Calculated properties

crystal  symmetry  case  theory  remark  E − E_FM (reference started ferromagnetic) [meV per Fe atom]
intermetallic Fe2Pt2Pd5  C2/m  spin polarisation off  OFR2  doubtful: it includes the strain energy of another functional's geometry  1250